Simulation summary

Compound & Space group & System & Functional & Remark & Result \\
\hline
manganese fluoride MnF4 & I4_1md, no. 109 & - & r2SCAN+U shifted to the HSE06 gap & - & onset of direct absorption at 1 per μm 4.12 eV; theoretical onset above band gap 0.19 eV; onset of direct absorption at 10 per μm 4.50 eV; direct absorption at 589 nm 0.00 per μm; efficiency of an ideal solar cell 0.5 μm thick by direct absorption 0.0 % \\
nickel aluminum germanide NiAlGe & F-43m, no. 216 & - & HSEsol & - & theoretical band gap 0.0 eV \\
Pd5Ag4 & I4/mmm & - & HISS & - & volume 16 Å³/atom \\
calcium scandium silicide CaSc2Si2 & Pnma, no. 62 & - & r2SCAN & the magnetic order is undecided & net moment 0.1 μB/atom \\
yttrium iron cobalt silicide YFeCoSi2 & I-4m2, no. 119 & - & r2SCAN & - & states at the Fermi level per eV per atom of its element (Y 4d) 0.43; states at the Fermi level per eV per atom of its element (Fe 3d) 0.75; states at the Fermi level per eV per atom of its element (Co 3d) 0.41; states at the Fermi level per eV per atom of its element (Si 3p) 0.13 \\
NiPtTeO6 & P42nm & - & r2SCAN+U & - & mean electron mass 0.61 m_e \\
CaAlSiO4F & C2/c & - & r2SCAN & - & rms displacement at 298 K (Si, a) 0.054 Å; rms displacement at 298 K (Si, b) 0.053 Å; rms displacement at 298 K (Si, c) 0.061 Å; rms displacement at 298 K (O, a) 0.071 Å; rms displacement at 298 K (O, b) 0.069 Å; rms displacement at 298 K (O, c) 0.084 Å \\
VRaSeS2 & Amm2, no. 38 & - & r2SCAN+rVV10 & - & states at Fermi level with spin-orbit coupling 0.44 per eV per atom \\
IrPd intermetallic & P-6m2, no. 187 & - & PET-OMAD-S (machine-learned potential) & - & shear modulus (Hill average) 94.00 GPa; Young's modulus (Hill average) 254.0 GPa; elastic constant C11 457.4 GPa; elastic constant C12 220.4 GPa; elastic constant C13 188.6 GPa; elastic constant C33 452.2 GPa \\
Fe4Ga3 intermetallic & I4/mmm, no. 139 & - & PBEsol & - & lowest optical phonon at the zone centre (negative if imaginary) 108.9 cm⁻¹ \\
barium lanthanum aluminum oxide BaLaAlO4 & P2_12_12_1, no. 19 & CB electrons & HSE06 + spin-orbit coupling & - & highest power factor over relaxation time (300 K) 8.0 ×10¹⁰ W/(m K² s); highest power factor over relaxation time (600 K) 19 ×10¹⁰ W/(m K² s); highest power factor over relaxation time (900 K) 28 ×10¹⁰ W/(m K² s) \\
ordered Sc0.4Ga0.2Al0.4N & R3m, no. 160 & - & r2SCAN+D3(BJ) & - & lowest optical phonon at the zone centre (negative if imaginary) 118.0 cm⁻¹; mean electronic relative permittivity 7.260; long-wavelength refractive index (mean over directions) 2.695 \\
palladium bismuth antimonide Pd4BiSb & C2/m, no. 12 & - & r2SCAN & - & electrons per atom (filled shells, Sb 5s) 1.6; band centre from the Fermi level (filled shells, Sb 5s) -9.80 eV; electrons per atom (filled shells, Sb 5p) 3.2; band centre from the Fermi level (filled shells, Sb 5p) -4.31 eV \\
Sr2YMg9 intermetallic & R-3m, no. 166 & - & r2SCAN & - & bulk modulus 34 GPa \\
CaIr2SiPb & I4mm & - & LAK & - & density of states within about 0.2 eV of the Fermi level 0.273 states/eV per atom \\
TiLuSbO6 & P312, no. 149 & - & SevenNet-0 (machine-learned potential) & - & shear modulus (Hill average) 69.28 GPa; Young's modulus (Hill average) 179.9 GPa; elastic constant C11 275.6 GPa; elastic constant C12 129.0 GPa; elastic constant C13 99.98 GPa; elastic constant C33 175.8 GPa \\
BaCm(PO4)2 & C2/c, no. 15 & - & HSE06 & - & theoretical least direct gap 0.41 eV \\
CdS & P63mc & electrons & r2SCAN + spin-orbit coupling & - & Seebeck coefficient at 600 K (doping 1e+18 per cm³) -352 μV/K; Seebeck coefficient at 600 K (doping 1e+19 per cm³) -170 μV/K; Seebeck coefficient at 600 K (doping 1e+20 per cm³) -48 μV/K \\
P4_2/mnm MgF2(101)/Pnma Sr2Ge(100) junction & - & - & r2SCAN+rVV10 & - & work of separation 0.55 J/m²; shortest distance across 2.46 Å; interface dipole 0.24 eV \\
SrMgPtAg & R3m & - & r2SCAN & - & theoretical band gap with spin-orbit coupling 0.00 eV \\
K2Na3TlI6 & C2/m & - & r2SCAN+rVV10 & - & volume 38 Å³/atom \\
gadolinium lutetium oxide Gd5Lu3O12 & I2_12_12_1, no. 24 & - & r2SCAN & - & other spins edge below the valence band top 0.09 eV; other spins edge above the conduction band bottom 0.03 eV \\
BaSn3 intermetallic & P6_3/mmc, no. 194 & - & r2SCAN & - & superconducting gap 0.42 meV; gap spread 51 %; London penetration depth 50 nm; coherence length 270 nm; Sommerfeld coefficient with phonon enhancement 6.4 mJ/(K² mol of formula units); states of both spins at Fermi level 0.38 per eV per atom \\
Ba2Mg3F10 & C2/m & K on Ba's site, site 4i at 0.11 0 0.72, in the growth that favours it most & r2SCAN with HSE06 band edges & further charges may be stable & formation energy with Fermi level at valence band top (charge 0) 0.61 eV; formation energy with Fermi level at valence band top (charge -1) 3.13 eV \\